Calculated properties

When triclinic C10H24AlNO [P-1] is calculated with r2SCAN+rVV10, the mean atoms-in-molecules (AIM) charge on N is -0.59 e, the mean atoms-in-molecules (AIM) charge on H is 0.00 e, the mean atoms-in-molecules (AIM) charge on Al is 2.40 e, the mean atoms-in-molecules (AIM) charge on C is -0.06 e and the mean atoms-in-molecules (AIM) charge on O is -1.15 e. When tetragonal BaNd2PdO5 [P4/mbm] is calculated with r2SCAN meta-GGA (remark: 4f levels left out), the calculated direct band gap is 2.75 eV. When holes in fluoborite (Mg3(BO3)F3) is calculated with r2SCAN + SOC (remark: The holes are so heavy that they may hop rather than move in bands, which the calculation assumes), the peak relaxation-time-normalized power factor at room temperature is 4.9 ×10¹⁰ W/(m K² s), the peak relaxation-time-normalized power factor at 600 K is 6.1 ×10¹⁰ W/(m K² s) and the peak relaxation-time-normalized power factor at 900 K is 8.2 ×10¹⁰ W/(m K² s). We ran r2SCAN shifted to the HSE06 gap on monoclinic LiSr3IrO6 [C2/c] and found that its calculated excess of the optical onset over the energy gap is 0.02 eV, its threshold energy for direct absorption of 10 per micrometer is 1.64 eV and its photovoltaic efficiency limit of a 0.5 μm film from direct optical transitions is 26.6 %. We ran MACE-MPA-0 (machine-learned potential) on rhombohedral Mo7Rh6 [R-3m] and found that its atomic volume is 15.0 A^3/atom. We ran r2SCAN+rVV10 on C12H34Gd2N2O26P4 [P-1] and found that its calculated direct band gap is 4.21 eV. When cubic ZnSc2O4 [Fd-3m] is calculated with r2SCAN meta-GGA, the gravimetric heat capacity (T = 300 K) is 0.623 kJ/(kg K). When monoclinic RbTl2Br4 [P2/m] is calculated with HSE06 hybrid DFT, the calculated direct band gap is 0.75 eV and the calculated band gap including spin-orbit coupling is 0.58 eV. We ran r2SCAN meta-GGA on Tl3CaCu2F9 [P-3m1] and found that its spontaneous magnetization is 0.10 T and its spin polarization at EF is -100 %. When Ti2V4MoWGe4 [Cm] is calculated with BEEF-vdW, the density of electronic states g(E) within roughly 0.4 eV on either side of the Fermi level is 0.716 states/eV per atom. We ran HSE06 hybrid DFT on NiAs-type barium oxide [P6_3/mmc] and found that its calculated band gap is 3.80 eV. Measurements on BaO (rocksalt, Fm-3m) find a band gap of 4.0 eV. When tetragonal Ba2AgSbO6 [I4/m] is calculated with r2SCAN meta-GGA, the calculated dE_g^dir/d ln V is -1.09 eV and the bulk modulus of elasticity is 108 GPa.